DFT results

According to MACE-MPA-0 (machine-learned potential), orthorhombic OsAu5 (Cmmm) has a formation energy of 0.44 eV/atom.
At the RPA@r²SCAN level, cubic WSi (P213) shows a formation energy of -0.14 eV/atom.
According to r²SCAN+rVV10, rhombohedral Li3Mg5PbBi3 (R3m) has a formation energy of -0.43 eV/atom.
According to PBEsol, orthorhombic MoCr2InB4 (Pmmm) has a formation energy of -0.31 eV/atom.
At the PET-OMat-S (machine-learned potential) level, Li2RbPSe3S (Cm) shows a formation energy of -0.85 eV/atom.
According to r2SCAN, Ti2V4C5 (P3112) has a formation energy of -0.78 eV/atom.
According to PBEsol, monoclinic SrMgF4 (P21) has a formation energy of -3.72 eV/atom.
As measured, ZnWO4 (P2/c) has a formation enthalpy of -1273.8 kJ/mol (monoclinic, 298 K). According to r²SCAN+D3, sanmartinite (ZnWO4) has a formation energy of -2.15 eV/atom.